As measured, LaFeO3 (Pnma) has a Néel temperature of 740 K (bulk).
Task: estimate the r²SCAN+U fit to orders, Monte Carlo result for rhombohedral LaFeO₃ (R-3c).
Answer: T_N from exchange constants fitted to spin-configuration energies 642 K